Sr$_2$Pt$_3$GaSn$_4$ in P$\bar{4}$m2
functional: DFT-r2SCAN
Drude plasma energy ħΩ_p: 4.82 eV
√⟨v_F²⟩: 7.57 ×10⁵ m/s
figure of merit ρ$_{0λ}$: 16.5 ×10⁻¹⁶ Ω m²
ω$_p$,min: 3.45 eV
maximum Drude plasma frequency: 5.38 eV
best-axis ρλ: 13.5 ×10⁻¹⁶ Ω m²

CdBeSe$_2$ in Pna2$_1$
functional: r2SCAN+rVV10
bulk modulus B: 66 GPa

TiMoRu3Ir3 in P4mm
functional: HSEsol+SOC
theoretical E$_g$: 0.0 eV

ScNbRh6 in P-6m2
functional: DFT-r2SCAN
electronic density of states at the Fermi level N(E$_F$): 0.65 per eV per atom

Na$_2$CaUF$_8$ in I$\bar{4}$m2, neutral F monovacancy, F-rich
functional: r2SCAN+U
change in total magnetic moment: 1 μ_B

Cs$_2$ZnO$_2$ in Ibam
functional: GW (G₀W₀@r2SCAN)
theoretical E$_g$: 3.5 eV

Ca$_2$Lu$_2$Sn$_2$O in I4/mmm
functional: DFT-r2SCAN
Lu quadrupolar coupling constant C$_Q$ (absolute value): 816 MHz
highest nuclear quadrupole resonance frequency of lutetium: 175 MHz
Sn-site V$_{zz}$: -2.79 ×10²¹ V/m²
asymmetry parameter η of the Sn EFG tensor: 0.00
O-site V$_{zz}$: 0.75 ×10²¹ V/m²
asymmetry parameter η of the O EFG tensor: 0.00

AuIn$_2$/Ga$_2$AsP (110) stack
functional: r2SCAN with HSE06 band edges
remark: this method failed its lab check
E$_c$ − E$_F$ at the interface: 1.25 eV
E$_F$ − E$_v$ at the interface: 0.56 eV

trigonal K$_2$GeF$_6$, Al atom occupying a Ge lattice site
functional: DD-RSH-CAM
remark: further charges may be stable
acceptor ionization energy (0/-): 5.09 eV
acceptor level (0/-) below E$_c$: 8.39 eV

TaMoCN in P3m1, neutral Mo monovacancy (site 2 of 2), 32-atom cell
functional: DFT-PBEsol
electronic density of states near the Fermi level (within about 0.4 eV): 0.374 states/eV per atom

Ba$_2$CeUS$_6$ in P2$_1$/c
functional: r2SCAN+rVV10
absolute value of the spin moment μ$_S$ at the Ce site (SOC included): 0.90 μ_B
absolute value of the spin moment μ$_S$ at the U site (SOC included): 1.11 μ_B

CaY$_2$ZrO$_6$ in R3, N atom occupying an O lattice site, site 9b at 0.01 0.37 0.78
functional: r2SCAN with HSE06 band edges
number of singly occupied orbitals in the +3 charge state: 0.00
number of singly occupied orbitals in the +2 charge state: 1
number of singly occupied orbitals in the +1 charge state: 0.00
number of singly occupied orbitals in the 0 charge state: 1
number of singly occupied orbitals in the -1 charge state: 0.00

BaCrP$_2$O$_7$ in P$\bar{1}$
functional: DFT-HSE06
theoretical largest energy gap near the Fermi level: 4.356 eV
theoretical energy gap between occupied and unoccupied states: 4.356 eV
largest local spin magnetic moment μ$_{spin}$: 3.339 μ_B

Fm-3m Au(110) on I4122 CdAs2(110)
functional: r2SCAN+rVV10
shortest distance across the interface: 2.45 Å
potential step due to the interface dipole: 1.15 eV

AgInF4 in P21/c, electrons
functional: HSE06 with spin–orbit coupling
Seebeck coefficient α for a doping density of 1e+18/cm³ at 600 K: -488 μV/K
Seebeck coefficient α for a doping density of 1e+19/cm³ at 600 K: -292 μV/K
Seebeck coefficient α for a doping density of 1e+20/cm³ at 600 K: -119 μV/K

AgIn$_5$Se$_8$ in P$\bar{4}$2m
functional: rVV10
remark: doubtful: it includes the strain energy of another functional's geometry
formation energy per atom: -0.4 eV atom⁻¹

Zr$_3$Cu$_3$GeSi$_2$ in Fmmm
functional: DFT-r2SCAN
bulk modulus B: 148 GPa

(110) Zr$_3$AuC surface in Cmcm, 12.9 Å film
functional: r2SCAN+SOC
electronic density of states near the Fermi level (within about 0.2 eV): 0.620 states/eV per atom

Au$_2$In$_2$Se$_3$S in C2
functional: r2SCAN and r2SCAN+rVV10
static k value: 13

Pt$_3$Bi$_2$Se$_2$ in I2$_1$3
functional: DFT-r2SCAN
4p orbital population per Se atom (occupied states): 4.4
occupied Se 4p band centre relative to E$_F$: -4.03 eV

MgZr4C3 in R-3m
functional: DFT-r2SCAN
electronic density of states at the Fermi level N(E$_F$): 0.30 per eV per atom

Pd$_7$AuAl$_8$ in Cm
functional: DFT-PBEsol
V/N: 15 Å³/atom

Mg2B2O5 in P-1
functional: DFT-r2SCAN
F$_{vib}$(50 K): 106 meV atom⁻¹
F$_{vib}$(100 K): 105 meV atom⁻¹
F$_{vib}$(200 K): 101 meV atom⁻¹
F$_{vib}$(298 K): 91 meV atom⁻¹
F$_{vib}$(600 K): 31 meV atom⁻¹
F$_{vib}$(1000 K): -98 meV atom⁻¹

YPS$_4$ in I4$_1$/acd, H interstitial, in the growth that favours it most
functional: r2SCAN with HSE06 band edges
defect formation energy of the +1 charge state for E$_F$ at the valence band edge: -0.35 eV
defect formation energy of the 0 charge state for E$_F$ at the valence band edge: 2.05 eV
defect formation energy of the -1 charge state for E$_F$ at the valence band edge: 4.02 eV

HfSiO$_x$N$_y$ glass (Hf:Si = 65:35, O:N = 50:50)
functional: r2SCAN+rVV10
remark: a learned potential made the glass
⟨Z*⟩ of Hf: 4.74 e
⟨Z*⟩ of N: -2.93 e
⟨Z*⟩ of O: -2.42 e
⟨Z*⟩ of Si: 3.42 e

BiMn$_2$PaO$_8$ in I$\bar{4}$m2
functional: r2SCAN+U
θ$_{CW}$: -10 K

hexagonal antiperovskite Ba$_3$SbN in P6$_3$/mmc
functional: r2SCAN+rVV10
dν/dP of the highest-wavenumber mode: 8.3 cm-1/GPa
mode Grüneisen parameter γ of the highest optical phonon: 0.57
lowest Grüneisen parameter among modes from 50 cm-1 upward: 0.44
B$_0$: 31 GPa

perovskite GdNiO$_3$ in Pnma
functional: r2SCAN+U
density: 8.08 g/cc
E$_{hull}$ (compound itself excluded from the hull): -23 meV atom⁻¹

MgCdSn2O6 in Pm
functional: DFT-PBEsol
average ε$_∞$: 4.011
mean long-wavelength refractive index: 2.003

Mg$_4$P$_6$N$_{12}$Te in I$\bar{4}$3m, CB electrons
functional: HSE06 with spin–orbit coupling
maximum PF/τ at 300 K: 7.0 ×10¹⁰ W/(m K² s)
maximum PF/τ at 600 K: 24 ×10¹⁰ W/(m K² s)
maximum PF/τ at 900 K: 44 ×10¹⁰ W/(m K² s)

(001) LaSeCl surface in Pnma, top layer Cl, then La
functional: r2SCAN+rVV10
surface energy γ: 0.8 J m⁻²

Co$_2$FePb in Fm$\bar{3}$m
functional: DFT-r2SCAN
V/N: 14 Å³/atom